Calculated properties

When C14H9Cl2NO5 in P-1 is calculated with HSE06, the calculated energy band gap is 3.36 eV.
When KLiCe2Se4 in Cmcm is calculated with r2SCAN+rVV10, the calculated energy band gap is 0.56 eV.
When Na2MgSn in P6_3/mmc is calculated with r²SCAN, the G is 21.1 GPa, the Young's modulus is 49.8 GPa, the ν is 0.18, the calculated density is 2.85 g/cc, the bulk modulus is 24.7 GPa and the Ranganathan–Ostoja-Starzewski anisotropy index is 0.60.
When Sn2TeSe in Pmc2_1 is calculated with r2SCAN+rVV10, the number of 5s electrons per tin atom in filled states is 1.8, the centroid of the occupied Sn 5s PDOS (E_VBM = 0) is -6.14 eV, the number of 5p electrons per tin atom in filled states is 1.9, the number of 5s electrons per tellurium atom in filled states is 1.8, the centroid of the occupied Te 5s PDOS (E_VBM = 0) is -11.28 eV and the number of 5p electrons per tellurium atom in filled states is 4.3.
When Hf5Sb3 in Pnma is calculated with r²SCAN, the number of 5d electrons per hafnium atom in filled states is 3.2, the DOS-weighted average of E − E_F over occupied Hf 5d states is -2.35 eV, the number of 5s electrons per antimony atom in filled states is 1.4, the DOS-weighted average of E − E_F over occupied Sb 5s states is -10.74 eV, the number of 5p electrons per antimony atom in filled states is 3.6 and the DOS-weighted average of E − E_F over occupied Sb 5p states is -4.14 eV.
We ran r2SCAN+rVV10 shifted to the HSE06 gap on BaGaAs in P3m1 and found that its ordinary refractive index at 589 nm is 3.77 and its refractive index along the c axis at 589 nm is 3.54.
We ran r2SCAN+rVV10 on La5RuBi2 in Pnma and found that its E_form is -0.83 eV atom⁻¹.
When Ba3BiPd2O9 in C2/c is calculated with r²SCAN, the shortest Pd–O distance is 2.02 Å, the shortest Bi–O distance is 2.14 Å and the shortest Ba–O distance is 2.74 Å.
We ran r²SCAN on Rb3HoEr2O6 in C2/m and found that its effective mass of electrons along the crystallographic a axis is 0.54 m0, its effective mass of electrons along the crystallographic b axis is 0.54 m0 and its electron effective mass perpendicular to the ab plane is 0.65 m0.
We ran r²SCAN on CaZrO3 in Cmcm (remark: has imaginary modes) and found that its min. phonon freq. (imag. as negative) is -107 cm^-1 and its maximum phonon wavenumber is 796 cm^-1.
When Ta2Pt3S8 in Pbam is calculated with r2SCAN + spin-orbit coupling (remark: The undoped crystal's own electrons and holes change the coefficient by 10 μV/K or more up to 10¹⁸ per cm³ at 600 K and up to 10¹⁹ at 900 K, and the second set's often at heavier doping and lower temperature too. Those values, of which some even have their sign reversed, hang on the gap, and on giving electrons and holes the same relaxation time. r2SCAN usually makes a gap too narrow), the intrinsic conductivity per unit relaxation time (σ/τ) at T = 600 K is 0.0034 ×10¹⁸ per Ω m s and the intrinsic conductivity per unit relaxation time (σ/τ) at T = 900 K is 0.078 ×10¹⁸ per Ω m s.
We ran LDA on MgThI6 in P-31m and found that its E_form is -1.48 eV atom⁻¹.
When NiPd5Ga2 in Pbam is calculated with r²SCAN, the product of resistivity and electron mean free path along the least favourable axis is 19.3 ×10⁻¹⁶ Ω m² and the transport spin polarization P_t is 38 %.
We ran r2SCAN+rVV10 on CrSb3S8 in R-3m and found that its total magnetic moment per atom is 0.16 μ_B/atom.
We ran r²SCAN on ScNiAu2 in I-4m2 and found that its Bader partial charge averaged over Sc sites is 1.66 e, its Bader partial charge averaged over Ni sites is -0.08 e and its Bader partial charge averaged over Au sites is -0.79 e.
We ran r2SCAN+rVV10 on C8H20Cl4MoO2 in P2_1/c and found that its total magnetic moment per atom is 0.06 μ_B/atom.